Simulation summary

r2SCAN predicts that GaAl3N4 in Pm has a volume of the unit cell of 85.12 Å³, a number of atoms in the cell of 8 and a volume per atom of 10.64 Å³. r2SCAN predicts that Ba6RhAu2 in P2_1/c has a cell volume (Z = 2) of 782.8 Å³ and a volume per atom of 43.49 Å³. HSE06 gives zircon-type YbVO4 a unit cell volume of 303.6 Å³ and a number of atoms in the cell of 24. r2SCAN predicts that Be9AlC5 in R-3m has a volume of the conventional unit cell (hexagonal axes, 90 atoms) of 662.4 Å³. r2SCAN gives Mg2TaN3 in Cmc2_1 a unit cell volume (24 atoms) of 316.3 Å³. r2SCAN gives ScB2C2 in Pbam a conventional cell volume (Z = 4) of 184.6 Å³. r2SCAN gives Hf2Co2In in P4/mbm a unit cell volume (Z = 2) of 169.9 Å³. MACE-MPA-0 (machine-learned potential) predicts that Fe3NiGa12 in Amm2 has a conventional cell volume of 509.9 Å³, a number of formula units Z of 2 and a volume per atom of 15.93 Å³. PBE predicts that Sc2InN3 in Immm has a conventional cell volume of 144.6 Å³ and a number of formula units Z of 2. r2SCAN predicts that MgZrBi in P4/nmm has a unit cell volume of 143.6 Å³ and a number of atoms in the cell of 6. r2SCAN predicts that LuMoO4 in C2/c has a volume of the unit cell of 281.3 Å³ and a number of formula units Z of 4. HSE06 gives NaCaBi in F-43m a cell volume V (Z = 4) of 421.0 Å³. SOGGA gives BaAu2P2 in I4/mmm a cell volume of 199.8 Å³ and a number of formula units Z of 2. r2SCAN predicts that YRhPt in Imma has a conventional cell volume of 217.0 Å³ and a number of atoms in the cell of 12. PBEsol predicts that ZrNF in P42/mmc has a cell volume of 68.07 Å³, a number of atoms in the cell of 6 and a volume per atom of 11.35 Å³. r2SCAN predicts that AuCu2I2Br2 in Cmm2 has a unit cell volume (14 atoms) of 411.9 Å³ and a volume per atom of 29.42 Å³. r2SCAN predicts that ordered Cd0.8Zn0.2O in R3m has a unit cell volume (hexagonal axes) of 465.7 Å³, a number of atoms in the cell of 30 and a volume per atom of 15.52 Å³. SevenNet-0 (machine-learned potential) predicts that TiMnCo4Pb2 in P4/nmm has a conventional cell volume (16 atoms) of 232.8 Å³. r²SCAN+U gives Sr2Mn2O5 in Pbam a volume of the unit cell of 226.8 Å³, a number of formula units Z of 2 and a volume per atom of 12.60 Å³. r2SCAN predicts that VNi2P3 in Pmc2_1 has a unit cell volume (Z = 2) of 146.2 Å³. r²SCAN+U gives Fr2MnF4 in I4/mmm a cell volume of 290.9 Å³ and a number of formula units Z of 2. MACE-MPA-0 (machine-learned potential) gives MnFe3 in Pmma a unit cell volume (Z = 2) of 91.22 Å³. MACE-MPA-0 (machine-learned potential) gives Ti3Au2Pb in P4/mmm a unit-cell volume (Z = 1) of 111.4 Å³ and a volume per atom of 18.56 Å³. r2SCAN predicts that Y2GeS4 in Fd-3m has a unit-cell volume (Z = 8) of 1441 Å³.